Formula & Space group & Method & Result \\
\hline
AlW$_{5}$ & No. 12 & vdW-DF3-opt2 & unit cell volume 188.2 Å³; number of atoms in the cell 12 \\
half-Heusler HfPdSn & - & r²SCAN & unit cell volume (Z = 4) 252.8 Å³ \\